Calculated properties

DyCr6Ge6 (Amm2) by r2SCAN → unit-cell volume 410.0 Å³, number of atoms in the cell 26
Ge1 O7 Ru2 (P21/m, monoclinic) by r2SCAN+rVV10 → volume of the unit cell 206.0 Å³, number of atoms in the cell 20
Cd1 O6 Sn2 Zn1 (R3, rhombohedral) by r2SCAN → volume of the conventional unit cell (hexagonal axes) 355.8 Å³, number of formula units Z 3, volume per atom 11.86 Å³
scheelite-type lanthanum arsenate by HSE06 → volume of the conventional unit cell (Z = 4) 318.6 Å³
Ru1 Ti2 Zr2 (R-3m, rhombohedral) by SCAN+rVV10 → unit cell volume (hexagonal axes, Z = 3) 273.7 Å³
Cr5 P3 Zr1 (P21/m, monoclinic) by r2SCAN → volume of the conventional unit cell (Z = 2) 239.6 Å³
N7 Ti4 V2 Zr1 (R3m, rhombohedral) by SevenNet-l3i5 (machine-learned potential) → volume of the conventional unit cell (hexagonal axes) 408.3 Å³, number of formula units Z 3
MoP2 (molybdenum diphosphide) (C2/m, monoclinic) by r2SCAN+SOC → volume of the unit cell 175.7 Å³, number of atoms in the cell 12
Ba2 Cu2 S1 Se1 Te1 (Cm, monoclinic) by r2SCAN → unit cell volume (14 atoms) 365.8 Å³
C10H7I2NO3S (P-1) by HSE06+D3 → cell volume (48 atoms) 653.9 Å³
BaZrF6 (Fm-3m) by r2SCAN → cell volume 783.5 Å³, number of atoms in the cell 32
TiNbO4 (I-4m2) by PBE → unit cell volume 150.9 Å³, number of formula units Z 2